According to Boltzmann equation in the hybrid HSE06, with Cd's mass set to 24.3, ordered Cd0.2Zn0.8Te in P3m1, No. 156 (temperature: 300, mass of: Cd, mass: 24.3) has a mean lattice thermal conductivity at 300 K by the Boltzmann equation in HSE06, with one element's mass changed of 9.12 W/(m K), a lattice thermal conductivity in its best direction at 300 K by the Boltzmann equation in HSE06, with one element's mass changed of 10.09 W/(m K), a lattice thermal conductivity in its worst direction at 300 K by the Boltzmann equation in HSE06, with one element's mass changed of 7.18 W/(m K), a ratio of the best direction's lattice thermal conductivity to the worst's at 300 K by the Boltzmann equation in HSE06, with one element's mass changed of 1.41, a mean lattice thermal conductivity with one isotope of each element at 300 K by the Boltzmann equation in HSE06, with one element's mass changed of 9.40 W/(m K) and a mean width of the phonons, as a share of their frequency, at 300 K by the Boltzmann equation in HSE06, with one element's mass changed of 1.05 %. According to Boltzmann equation in the hybrid HSE06, with Sr's mass set to 40.1, Ru3Sr2O8 in C2/m, No. 12 (temperature: 300, mass of: Sr, mass: 40.1) (remark: without scattering by spins) has a mean lattice thermal conductivity at 300 K by the Boltzmann equation in HSE06, with one element's mass changed of 8.88 W/(m K), a lattice thermal conductivity in its best direction at 300 K by the Boltzmann equation in HSE06, with one element's mass changed of 11.22 W/(m K), a lattice thermal conductivity in its worst direction at 300 K by the Boltzmann equation in HSE06, with one element's mass changed of 5.82 W/(m K), a ratio of the best direction's lattice thermal conductivity to the worst's at 300 K by the Boltzmann equation in HSE06, with one element's mass changed of 1.93, a mean lattice thermal conductivity with one isotope of each element at 300 K by the Boltzmann equation in HSE06, with one element's mass changed of 8.97 W/(m K) and a lattice thermal conductivity along a at 300 K by the Boltzmann equation in HSE06, with one element's mass changed of 5.98 W/(m K).